First-principles data

K2TiO3 [Cmcm] by r²SCAN -> heat of formation -2.65 eV per atom [measured: formation enthalpy = -1610 kJ/mol]
orthorhombic Na₂CuO₂ [Immm] by r²SCAN -> heat of formation -1.22 eV per atom